Within DFT (r2SCAN), NbNiRu (Amm2, no. 38) (remark: metallic, and in good metals electrons carry most of the heat) is found to have a bulk over shear modulus of 2.58, a longitudinal sound speed of 6.05 km/s, a transverse sound speed of 3.06 km/s, a mean sound speed of 3.43 km/s, a Debye temperature of 425 K and a minimum lattice thermal conductivity of 1.2 W/(m K). La$_{6}$AsTe$_{3}$S$_{2}$ (C2/m, no. 12) was studied in r2SCAN+rVV10 (remark: metallic, and in good metals electrons carry most of the heat), where its bulk over shear modulus equals 1.86, its longitudinal sound speed equals 4.34 km/s, its transverse sound speed equals 2.43 km/s, its mean sound speed equals 2.71 km/s, its Debye temperature equals 259 K and its minimum lattice thermal conductivity equals 0.53 W/(m K). ScMg$_{2}$Ga (P4/mmm, no. 123) was studied in DFT (r2SCAN) (remark: metallic, and in good metals electrons carry most of the heat), where its bulk over shear modulus equals 1.82, its longitudinal sound speed equals 5.50 km/s, its transverse sound speed equals 3.10 km/s, its mean sound speed equals 3.45 km/s, its Debye temperature equals 379 K and its minimum lattice thermal conductivity equals 0.89 W/(m K). Within r2SCAN+rVV10, zirconium nitride bromide (Pmmn, no. 59) is found to have a bulk over shear modulus of 1.42, a longitudinal sound speed of 4.18 km/s, a transverse sound speed of 2.52 km/s, a mean sound speed of 2.78 km/s, a Debye temperature of 298 K and a minimum lattice thermal conductivity of 0.66 W/(m K). Within r2SCAN+rVV10, Tl$_{5}$Te$_{2}$Br (I4/mcm, no. 140) is found to have a bulk over shear modulus of 1.95, a longitudinal sound speed of 2.23 km/s, a transverse sound speed of 1.23 km/s, a mean sound speed of 1.37 km/s, a Debye temperature of 128 K and a minimum lattice thermal conductivity of 0.26 W/(m K). Within DFT (r2SCAN), La$_{3}$TiAs$_{5}$ (P6$_{3}$/mcm, no. 193) (remark: metallic, and in good metals electrons carry most of the heat) is found to have a bulk over shear modulus of 1.80, a longitudinal sound speed of 4.39 km/s, a transverse sound speed of 2.48 km/s, a mean sound speed of 2.76 km/s, a Debye temperature of 287 K and a minimum lattice thermal conductivity of 0.64 W/(m K). Ta$_{2}$Ru$_{5}$B$_{2}$P (P4/mbm, no. 127) was studied in DFT (r2SCAN) (remark: metallic, and in good metals electrons carry most of the heat), where its bulk over shear modulus equals 1.95, its longitudinal sound speed equals 6.47 km/s, its transverse sound speed equals 3.57 km/s, its mean sound speed equals 3.98 km/s, its Debye temperature equals 512 K and its minimum lattice thermal conductivity equals 1.4 W/(m K). Rh2WIn (P4/mmm) was studied in DFT (r2SCAN) (remark: metallic, and in good metals electrons carry most of the heat), where its bulk over shear modulus equals 2.08, its longitudinal sound speed equals 5.19 km/s, its transverse sound speed equals 2.81 km/s, its mean sound speed equals 3.14 km/s, its Debye temperature equals 374 K and its minimum lattice thermal conductivity equals 0.97 W/(m K). Within r2SCAN+rVV10, holmium monoantimonide (Fm-3m, no. 225) (remark: metallic, and in good metals electrons carry most of the heat) is found to have a bulk over shear modulus of 1.58, a longitudinal sound speed of 3.91 km/s, a transverse sound speed of 2.29 km/s, a mean sound speed of 2.54 km/s, a Debye temperature of 247 K and a minimum lattice thermal conductivity of 0.50 W/(m K). SrPtCd (Pnma) was studied in DFT (r2SCAN) (remark: metallic, and in good metals electrons carry most of the heat), where its bulk over shear modulus equals 2.59, its longitudinal sound speed equals 3.35 km/s, its transverse sound speed equals 1.69 km/s, its mean sound speed equals 1.89 km/s, its Debye temperature equals 195 K and its minimum lattice thermal conductivity equals 0.45 W/(m K). Au$_{2}$P$_{7}$ (C2/m, no. 12) was studied in DFT (r2SCAN), where its bulk over shear modulus equals 1.63, its longitudinal sound speed equals 4.71 km/s, its transverse sound speed equals 2.73 km/s, its mean sound speed equals 3.03 km/s, its Debye temperature equals 335 K and its minimum lattice thermal conductivity equals 0.78 W/(m K). Within DFT (r2SCAN), Ba$_{2}$Pt$_{6}$SiP (R-3m, no. 166) (remark: metallic, and in good metals electrons carry most of the heat) is found to have a bulk over shear modulus of 3.52, a longitudinal sound speed of 3.86 km/s, a transverse sound speed of 1.75 km/s, a mean sound speed of 1.97 km/s, a Debye temperature of 215 K and a minimum lattice thermal conductivity of 0.55 W/(m K).